{"compound": "Sc₄ZrC₄", "space_group": "I4/m", "method": "SevenNet-0 (machine-learned potential)", "unit cell volume (18 atoms) [Å³]": 261.6}
{"compound": "fluorite-type silicon dioxide", "space_group": "Fm3̄m", "method": "GGA-PBEsol", "unit cell volume [Å³]": 95.46, "number of formula units Z": 4}
{"compound": "Mn₂FeO₂(AsO₄)", "space_group": "P1̄", "method": "r2SCAN+U", "unit cell volume (Z = 2) [Å³]": 240.8, "volume per atom [Å³]": 12.04}
{"compound": "Hf₂Ti₃MoN₆", "space_group": "P3̄m1", "method": "BEEF-vdW", "unit cell volume (12 atoms) [Å³]": 125.6}
{"compound": "Ge2STe", "space_group": "Cm", "method": "GGA-PBE", "unit cell volume [Å³]": 201.0, "number of formula units Z": 2}
{"compound": "NaAlSe₂", "space_group": "I4̄2d", "method": "PET-MAD-S 1.6 (machine-learned potential)", "unit cell volume [Å³]": 418.6, "number of atoms in the cell": 16}
{"compound": "Si2C3", "space_group": "C2/m", "method": "MACE-MPA-0 (machine-learned potential)", "remark": "doubtful: it relaxed to a cell whose proportions differ from the given one's by over 8%", "unit cell volume [Å³]": 195.1, "number of formula units Z": 4, "volume per atom [Å³]": 9.754}
{"compound": "Bi2Te3", "space_group": "P21/m", "method": "r²SCAN", "unit cell volume (Z = 2) [Å³]": 377.6}
{"compound": "MgZn3S2Te2", "space_group": "R3m", "method": "DFT-LDA", "unit cell volume (hexagonal axes, 24 atoms) [Å³]": 574.3}
{"compound": "In₃Al₂As₂P₃", "space_group": "Cm", "method": "SevenNet-0 (machine-learned potential)", "unit cell volume [Å³]": 499.6, "number of formula units Z": 2, "volume per atom [Å³]": 24.98}
{"compound": "Fe₂RuO₆", "space_group": "P4₂/mnm", "method": "r2SCAN+U", "unit cell volume (Z = 2) [Å³]": 187.4, "volume per atom [Å³]": 10.41}
{"compound": "Cu₂GaAl", "space_group": "C2/m", "method": "HSE", "unit cell volume (8 atoms) [Å³]": 110.7}
{"compound": "Ge₂SiN₄", "space_group": "P2₁/m", "method": "SevenNet-l3i5+D3(BJ) (machine-learned potential)", "unit cell volume [Å³]": 164.6, "number of atoms in the cell": 14, "volume per atom [Å³]": 11.76}
{"compound": "La₂BiNiO₆", "space_group": "P4/mmm", "method": "MACE-MPA-0 (machine-learned potential)", "unit cell volume (Z = 1) [Å³]": 145.8}
{"compound": "Ba5Ga4Se10", "space_group": "Fmm2", "method": "r2SCAN+rVV10", "unit cell volume (Z = 4) [Å³]": 2151}
{"compound": "Hf₂PtS₆", "space_group": "C2/m", "method": "rev-vdW-DF2", "unit cell volume [Å³]": 376.7, "number of formula units Z": 2}
{"compound": "Zr8CuNiGa2", "space_group": "P422", "method": "PET-OMat-S (machine-learned potential)", "unit cell volume [Å³]": 234.6, "number of atoms in the cell": 12}
{"compound": "Na₃TlF₆", "space_group": "R3", "method": "r²SCAN", "unit cell volume (hexagonal axes, Z = 3) [Å³]": 428.7}
{"compound": "CsKIn₂Pb₂", "space_group": "P4mm", "method": "SOGGA", "unit cell volume [Å³]": 218.1, "number of formula units Z": 1}
{"compound": "β-TeO2", "space_group": "Pbca", "method": "r²SCAN", "unit cell volume [Å³]": 382.3, "number of atoms in the cell": 24, "volume per atom [Å³]": 15.93}
{"compound": "Ti₂GaN MAX phase", "method": "GGA-PBEsol", "unit cell volume [Å³]": 101.3, "number of formula units Z": 2, "volume per atom [Å³]": 12.66}
{"compound": "BaLaS₂H", "space_group": "P4/nmm", "method": "r²SCAN", "unit cell volume [Å³]": 259.2, "number of atoms in the cell": 10}
{"compound": "Sc2TiO5", "space_group": "Cmc21", "method": "MACE-MPA-0 (machine-learned potential)", "unit cell volume [Å³]": 413.7, "number of atoms in the cell": 32, "volume per atom [Å³]": 12.93}
{"compound": "CdBe₂Se₃", "space_group": "Cmc2₁", "method": "HSE", "unit cell volume (24 atoms) [Å³]": 486.0}